Formula & Symmetry & Theory & Remark & Total magnetic moment [μB/formula unit] \\
\hline
O₆RuScY & P3̄1c & DFT-r2SCAN & - & 2.00 \\
Co3In & P21/m & DFT-r2SCAN & the magnetic order is undecided & 5.25 \\
O₄TiV & C222₁ & r2SCAN+U & - & 1.00 \\
ClFeLiMoO₄ & P2₁/m & r2SCAN+U & - & 0.00 \\